{"formula": "CsCaYTe3", "sg": "Cmcm", "xc": "MACE-MPA-0 (machine-learned potential)", "unit-cell volume (Z = 4) [Å³]": 997.5}
{"formula": "monoclinic SnSTe", "sg": "P2_1/c, monoclinic", "xc": "rVV10", "unit-cell volume (12 atoms) [Å³]": 395.1}
{"formula": "rhombohedral W6Cu7", "sg": "R-3m, rhombohedral", "xc": "SevenNet-0 (machine-learned potential)", "unit-cell volume (hexagonal axes, 39 atoms) [Å³]": 516.5, "volume per atom [Å³]": 13.24}
{"formula": "triclinic CaGe2B2O8", "sg": "P-1, triclinic", "xc": "r2SCAN+rVV10", "unit-cell volume (Z = 2) [Å³]": 237.6}